Computed values

We ran r2SCAN on zinc-blende SiGe (F-43m) and found that its unit cell volume is 171.8 Å³ and its number of formula units Z is 4.
When Al₄CoNi₂ (R3̄m, rhombohedral) is calculated with r2SCAN, the volume of the conventional unit cell (hexagonal axes, Z = 3) is 302.2 Å³.
We ran PBEsol on NbTiC (R3m, rhombohedral) and found that its cell volume (hexagonal axes) is 120.0 Å³ and its number of formula units Z is 3.
When BiPbCsCl₆ (P312, trigonal) is calculated with HSE06, the conventional cell volume is 360.9 Å³ and the number of atoms in the cell is 9.
We ran PET-OMat-S (machine-learned potential) on GaNi₂SrSi (I4mm, tetragonal) and found that its volume of the unit cell (10 atoms) is 176.3 Å³.
We ran r2SCAN+rVV10 on Cu2SnBr6 (R-3) and found that its volume of the conventional unit cell (hexagonal axes) is 727.9 Å³ and its number of atoms in the cell is 27.
When 8H-zinc monosulfide is calculated with PBEsol, the unit cell volume is 307.6 Å³ and the number of formula units Z is 8.
When Ru₅CoNb₆ (C2/m, monoclinic) is calculated with r2SCAN, the unit cell volume (Z = 2) is 373.7 Å³.